Simulation summary

At the HSE06+D3 level, defect-spinel Al<sub>2</sub>S<sub>3</sub> shows a unit cell volume (80 atoms) of 1425 Å³.

According to r²SCAN, orthorhombic Ge6 Ti2 W1 in C222 has a unit cell volume (Z = 2) of 278.0 Å³ and a volume per atom of 15.45 Å³.

According to r2SCANh, triclinic B1 Ca15 O48 Sc1 Se15 in P1 has a unit cell volume of 1106 Å³ and a number of formula units Z of 1.

According to MACE-MPA-0 (machine-learned potential), Ga5As2Sb3 in R3m has a unit cell volume (hexagonal axes) of 822.5 Å³, a number of formula units Z of 3 and a volume per atom of 27.42 Å³.

At the PET-MAD-S 1.6 (machine-learned potential) level, Sn5Ge2Si3 in R3m shows a unit cell volume (hexagonal axes) of 839.1 Å³, a number of formula units Z of 3 and a volume per atom of 27.97 Å³.

According to GGA-PBEsol, tetragonal O8 Ti1 Zr3 in I-42m has a unit cell volume of 262.2 Å³ and a number of formula units Z of 2.

According to GGA-PBEsol, trigonal Cd1 Mg3 Te6 Zn2 in P31m has a unit cell volume (Z = 1) of 379.4 Å³ and a volume per atom of 31.62 Å³.

According to r²SCAN, Sc2AgGa3 in P3m1 has a unit cell volume (6 atoms) of 110.2 Å³.

According to r²SCAN, tetragonal Al1 Ni2 Zr5 in I4/mmm has a unit cell volume of 297.9 Å³, a number of atoms in the cell of 16 and a volume per atom of 18.62 Å³.

At the r²SCAN level, tetragonal Ag5 Al1 Mn1 in P4/mmm shows a unit cell volume of 125.2 Å³ and a number of atoms in the cell of 7.

According to GGA-PBEsol, tetragonal Na2 O6 Ti1 W1 in P4/mmm has a unit cell volume of 115.4 Å³, a number of formula units Z of 1 and a volume per atom of 11.54 Å³.

According to r²SCAN, tetragonal H2 Hf2 Pd1 in I4/mmm has a unit cell volume of 124.8 Å³ and a number of atoms in the cell of 10.

According to PET-MAD-S 1.6 (machine-learned potential), monoclinic ordered Mg<sub>0.8</sub>Zn<sub>0.2</sub>O in C2/m has a unit cell volume (20 atoms) of 187.1 Å³.

At the r²SCAN level, tetragonal Fe4 Ta3 Ti1 in P4/mmm shows a unit cell volume (8 atoms) of 112.6 Å³.

At the GFN1-xTB (tight binding) level, AlInAs2 in P-3m1 shows a unit cell volume of 171.4 Å³ and a number of atoms in the cell of 8.

At the r²SCAN level, Al1 Sb1 shows a unit cell volume of 236.4 Å³, a number of formula units Z of 4 and a volume per atom of 29.55 Å³.

At the GGA-PBE level, α-P<sub>3</sub>N<sub>5</sub> in C2/c shows a unit cell volume (32 atoms) of 404.5 Å³ and a volume per atom of 12.64 Å³.

According to BEEF-vdW, AuCu3-type LaPb<sub>3</sub> has a unit cell volume of 126.8 Å³ and a number of formula units Z of 1.

According to r²SCAN, orthorhombic Co1 In1 Mo1 Rh5 in Pmmm has a unit cell volume of 114.5 Å³ and a number of atoms in the cell of 8.

At the r²SCAN level, zinc blende CdS shows a unit cell volume of 203.1 Å³, a number of formula units Z of 4 and a volume per atom of 25.38 Å³.

At the r²SCAN level, Sn3Si5 in P-43m shows a unit cell volume of 201.7 Å³, a number of formula units Z of 1 and a volume per atom of 25.21 Å³.

At the GGA-PBE level, orthorhombic F4 Fe1 Tl1 in Ama2 shows a unit cell volume of 613.4 Å³, a number of atoms in the cell of 24 and a volume per atom of 25.56 Å³.

At the GGA-PBE level, SiSn in P63mc shows a unit cell volume of 111.5 Å³ and a number of formula units Z of 2.

At the GGA-PBEsol level, orthorhombic Li2 O3 Ru1 in Immm (remark: doubtful) shows a unit cell volume (12 atoms) of 102.4 Å³.

According to r²SCAN, monoclinic O19 Rb6 Si8 in C2 has a unit cell volume of 1354 Å³ and a number of atoms in the cell of 66.

According to r2SCAN+rVV10, rhombohedral Br3 Na1 Sn1 in R3c has a unit cell volume (hexagonal axes) of 972.9 Å³ and a number of atoms in the cell of 30.

According to r²SCAN, hexagonal Al2 Cu1 Pt1 in P-6m2 has a unit cell volume (Z = 1) of 57.11 Å³ and a volume per atom of 14.28 Å³.

At the r²SCAN level, hexagonal Ge1 Mn2 in P6<sub>3</sub>/mmc shows a unit cell volume (Z = 2) of 82.51 Å³ and a volume per atom of 13.75 Å³.

According to r²SCAN, hexagonal Ir3 Mg1 Ru2 in P-62m has a unit cell volume of 85.08 Å³ and a number of atoms in the cell of 6.

At the N12 level, Au7Cd3 in C2/m shows a unit cell volume (20 atoms) of 360.8 Å³.

At the GGA-PBEsol level, triclinic Ag8 Au2 In1 Sn1 in P-1 shows a unit cell volume (Z = 1) of 210.1 Å³.

At the r²SCAN level, orthorhombic B1 Ga1 O4 Zn1 in Pnma shows a unit cell volume of 265.4 Å³ and a number of formula units Z of 4.